First-principles data

Compound  Symmetry  Method  Remark  Energy relative to the Pmmn order [meV/atom]
Au2SnBi  Pmma  optPBE-vdW  doubtful: it includes the strain energy of another functional's geometry  16.62
ordered PtGe0.5Sn0.5  Amm2  r2SCAN+SOC  doubtful: it includes the strain energy of another functional's geometry  33.25